With DFT (r2SCAN), we obtain for CuYP [No. 187] an ε″ (interband, 3 eV) of 10 and an ε″ (interband, 5 eV) of 9.5.

With r²SCAN+rVV10, we obtain for BiIn2Sr [No. 123] an ε″ (interband, 3 eV) of 8.3 and an ε″ (interband, 5 eV) of 4.2.

With DFT (r2SCAN), we obtain for Ga4Ca3Ge2 [No. 12] an ε″ (interband, 3 eV) of 16 and an ε″ (interband, 5 eV) of 6.9.

Calculations on Zn2PdRh [No. 225] with DFT (r2SCAN) yield an ε″ (interband, 3 eV) of 11 and an ε″ (interband, 5 eV) of 4.8.

Calculations on Cu2Mg3Y4 [No. 12] with DFT (r2SCAN) yield an ε″ (interband, 0.5 eV) of 61, an ε″ (interband, 0.75 eV) of 51, an ε″ (interband, 1 eV) of 38, an ε″ (interband, 1.25 eV) of 30, an ε″ (interband, 1.5 eV) of 23 and an ε″ (interband, 2 eV) of 16.

Calculations on Mg5Ga2Bi [I4/mcm] with DFT (r2SCAN) yield an ε″ (interband, 3 eV) of 17 and an ε″ (interband, 5 eV) of 3.6.

Calculations on GdB12 [No. 225] with DFT (r2SCAN) yield an ε″ (interband, 3 eV) of 12 and an ε″ (interband, 5 eV) of 6.6.

Calculations on BiAg5Pd6 [No. 65] with DFT (r2SCAN) yield an ε″ (interband, 0.5 eV) of 76, an ε″ (interband, 0.75 eV) of 52, an ε″ (interband, 1 eV) of 36, an ε″ (interband, 1.25 eV) of 26, an ε″ (interband, 1.5 eV) of 22 and an ε″ (interband, 2 eV) of 18.

Calculations on Ga3Cu2Y3 [No. 63] with DFT (r2SCAN) yield an ε″ (interband, 0.5 eV) of 51, an ε″ (interband, 0.75 eV) of 46, an ε″ (interband, 1 eV) of 39, an ε″ (interband, 1.25 eV) of 30, an ε″ (interband, 1.5 eV) of 23 and an ε″ (interband, 2 eV) of 13.

With DFT (r2SCAN), we obtain for Ta3C [Pmmn] an ε″ (interband, 3 eV) of 17 and an ε″ (interband, 5 eV) of 13.

With r²SCAN+rVV10, we obtain for AcY2LaSe4 [No. 10] an ε″ (interband, 0.5 eV) of 38, an ε″ (interband, 0.75 eV) of 10, an ε″ (interband, 1 eV) of 3.9, an ε″ (interband, 1.25 eV) of 2.7, an ε″ (interband, 1.5 eV) of 2.3 and an ε″ (interband, 2 eV) of 2.4.

Calculations on Ir4NiMn3 [No. 47] with DFT (r2SCAN) yield an ε″ (interband, 0.5 eV) of 93, an ε″ (interband, 0.75 eV) of 66, an ε″ (interband, 1 eV) of 48, an ε″ (interband, 1.25 eV) of 38, an ε″ (interband, 1.5 eV) of 34 and an ε″ (interband, 2 eV) of 39.

With DFT (r2SCAN), we obtain for Ru7Sc4Si6 [No. 229] an ε″ (interband, 3 eV) of 18 and an ε″ (interband, 5 eV) of 9.2.

Calculations on Al7Au3Sm [No. 167] with DFT (r2SCAN) yield an ε″ (interband, 3 eV) of 22 and an ε″ (interband, 5 eV) of 7.1.

Calculations on In3Zn3Hf2 [No. 47] with DFT (r2SCAN) yield an ε″ (interband, 3 eV) of 19 and an ε″ (interband, 5 eV) of 13.

With DFT (r2SCAN), we obtain for Cu2IrY2 [No. 12] an ε″ (interband, 3 eV) of 13 and an ε″ (interband, 5 eV) of 6.3.

Calculations on Y2AsTe [No. 194] with r²SCAN+rVV10 yield an ε″ (interband, 3 eV) of 7.4 and an ε″ (interband, 5 eV) of 9.7.

With DFT (r2SCAN), we obtain for AuPd2Mg3La3 [No. 189] an ε″ (interband, 3 eV) of 8.7 and an ε″ (interband, 5 eV) of 5.2.

Calculations on CrNi2B4 [Immm] with DFT (r2SCAN) yield an ε″ (interband, 0.5 eV) of 57, an ε″ (interband, 0.75 eV) of 44, an ε″ (interband, 1 eV) of 33, an ε″ (interband, 1.25 eV) of 24, an ε″ (interband, 1.5 eV) of 22 and an ε″ (interband, 2 eV) of 21.

Calculations on ordered Na0.5Li2.5Sn2 [No. 160] with DFT (r2SCAN) yield an ε″ (interband, 0.5 eV) of 66, an ε″ (interband, 0.75 eV) of 36, an ε″ (interband, 1 eV) of 13, an ε″ (interband, 1.25 eV) of 12, an ε″ (interband, 1.5 eV) of 13 and an ε″ (interband, 2 eV) of 14.

Calculations on Sn3Zn4Sr [No. 123] with DFT (r2SCAN) yield an ε″ (interband, 3 eV) of 21 and an ε″ (interband, 5 eV) of 4.2.

Calculations on GaCuZr [No. 44] with DFT (r2SCAN) yield an ε″ (interband, 0.5 eV) of 41, an ε″ (interband, 0.75 eV) of 36, an ε″ (interband, 1 eV) of 27, an ε″ (interband, 1.25 eV) of 20, an ε″ (interband, 1.5 eV) of 18 and an ε″ (interband, 2 eV) of 15.

Calculations on Ga2YBa [No. 123] with DFT (r2SCAN) yield an ε″ (interband, 3 eV) of 9.6 and an ε″ (interband, 5 eV) of 5.5.

With r²SCAN+rVV10, we obtain for Sr2ZnSnN [P21/m] an ε″ (interband, 0.5 eV) of 9.2, an ε″ (interband, 0.75 eV) of 7.7, an ε″ (interband, 1 eV) of 7.2, an ε″ (interband, 1.25 eV) of 2.9, an ε″ (interband, 1.5 eV) of 4.9 and an ε″ (interband, 2 eV) of 8.1.